Simulation summary

## Co2RuCu (space group P-6m2)
PBE results
volume of the conventional unit cell: 48.06 Å³
number of atoms in the cell: 4

## AgLaSi (space group I41md, tetragonal)
r2SCAN results
volume of the conventional unit cell (12 atoms): 286.1 Å³
volume per atom: 23.84 Å³

## half-Heusler LiInGe (space group F-43m)
optB88-vdW results
volume of the conventional unit cell (12 atoms): 269.7 Å³
volume per atom: 22.47 Å³

## Ge2PbSi (space group P-4m2, tetragonal)
PET-OMat-S (machine-learned potential) results
volume of the conventional unit cell: 108.6 Å³
number of atoms in the cell: 4

## AuBi (space group P4/mmm, tetragonal)
PBEsol results
volume of the conventional unit cell (2 atoms): 45.86 Å³
volume per atom: 22.93 Å³

## FeNi2Te4 (space group C2/m, monoclinic)
r2SCAN results
volume of the conventional unit cell (14 atoms): 300.9 Å³

## Ba2HfS8Sr2Ti (space group Amm2, orthorhombic)
PBEsol results
volume of the conventional unit cell: 695.8 Å³
number of atoms in the cell: 28

## Hf5In2N3 (space group R-3m, rhombohedral)
PBEsol results
volume of the conventional unit cell (hexagonal axes, Z = 3): 459.1 Å³

## SnSi3 (space group Cmcm)
PBEsol results
volume of the conventional unit cell (16 atoms): 372.1 Å³
volume per atom: 23.25 Å³

## As4BeSi2Zn (space group P-42c, tetragonal)
r2SCAN results
volume of the conventional unit cell (Z = 2): 322.4 Å³

## BHg2O3 (space group C2/m, monoclinic)
r2SCAN+rVV10 results
volume of the conventional unit cell (Z = 4): 368.9 Å³

## GeSi4Sn3 (space group P2, monoclinic)
r2SCAN+SOC results
volume of the conventional unit cell: 204.1 Å³
number of formula units Z: 1
volume per atom: 25.51 Å³

## K2CsOBr (space group P4/mmm)
GAM results
volume of the conventional unit cell (Z = 1): 171.4 Å³
volume per atom: 34.28 Å³

## B16La15Pt44 (space group P4, tetragonal)
r2SCAN results
volume of the conventional unit cell: 1257 Å³
number of formula units Z: 1

## Ge3Th5 (space group P63/mcm, hexagonal)
r2SCAN results
volume of the conventional unit cell (16 atoms): 444.8 Å³
volume per atom: 27.80 Å³

## AsB2In2P3 (space group P3m1, trigonal)
PBEsol results
remark: doubtful: it relaxed to a cell whose proportions differ from the given one's by over 8%
volume of the conventional unit cell: 135.2 Å³
number of formula units Z: 1
volume per atom: 16.90 Å³

## anti-NiAs-type niobium(III) nitride
PET-MAD-S 1.6 (machine-learned potential) results
volume of the conventional unit cell (4 atoms): 42.87 Å³

## Ge4Si (space group I-4m2, tetragonal)
MS2 results
volume of the conventional unit cell: 446.8 Å³
number of formula units Z: 4

## AtCaCl (space group C2/m, monoclinic)
r2SCAN+rVV10 results
volume of the conventional unit cell: 426.1 Å³
number of formula units Z: 4

## MnFeRh2 (space group P4/mmm)
PW91 results
volume of the conventional unit cell: 55.21 Å³
number of formula units Z: 1

## B2NbTi (space group Amm2, orthorhombic)
r2SCAN results
volume of the conventional unit cell (8 atoms): 87.92 Å³

## Ag5La4Rh2 (space group P2/m, monoclinic)
r2SCAN results
volume of the conventional unit cell (11 atoms): 269.8 Å³

## Na2HgF4 (space group C2/m)
r2SCAN results
volume of the conventional unit cell: 206.6 Å³
number of formula units Z: 2

## Br3CrLi4S2 (space group P-3m1, trigonal)
r2SCAN results
volume of the conventional unit cell: 181.2 Å³
number of atoms in the cell: 10